DFT results

DFT (r2SCAN) run on TbB12 (Fm-3m) finished: ε2^inter(0.5 eV) = 6.3, ε2^inter(0.75 eV) = 6.2, ε2^inter(1 eV) = 6.1, ε2^inter(1.25 eV) = 2.4, ε2^inter(1.5 eV) = 1.3, ε2^inter(2 eV) = 5.8